HSE06 run on Al2Ir (P-62m) finished: lowest optical phonon frequency at Γ (imaginary shown as negative) = 98.56 cm^-1
r2SCAN run on GaInAg2Se4 (I-4) finished: lowest optical phonon frequency at Γ (imaginary shown as negative) = 24.17 cm^-1, mean κ_lat (T = 300 K) = 0.885 W/(m K), κph(300 K) perpendicular to the c axis = 0.924 W/(m K), c-axis lattice thermal conductivity at room temperature = 0.808 W/(m K), isotopically pure lattice thermal conductivity κ_pure at room temperature, averaged over x, y and z = 0.887 W/(m K)
r2SCAN run on ScInRb2S4 (P-3m1) finished: lowest optical phonon frequency at Γ (imaginary shown as negative) = 48.51 cm^-1, ε∞ (isotropic average) = 5.058, orientationally averaged refractive index in the long-wavelength limit = 2.249, signed birefringence (nε − nω) = -0.277
HSE06 run on Au3Sr2Ge (R-3m), biaxially strained by -1.5% in the (0001) plane finished: lowest optical phonon frequency at Γ (imaginary shown as negative) = 20.00 cm^-1
PET-OMat-S (machine-learned potential) run on Ni3Mo (Pmmm) finished: lowest optical phonon frequency at Γ (imaginary shown as negative) = 108.4 cm^-1
LDA run on YPSe4 (P-1) finished: lowest optical phonon frequency at Γ (imaginary shown as negative) = 50.94 cm^-1
HSE06 run on Rb2HgBr3Cl (Cm) finished: lowest optical phonon frequency at Γ (imaginary shown as negative) = -29.43 cm^-1
PET-MAD-S 1.6 (machine-learned potential) run on TlScLi2S2Se2 (P1), [010] axis strained uniaxially by -2.25% finished: lowest optical phonon frequency at Γ (imaginary shown as negative) = 63.92 cm^-1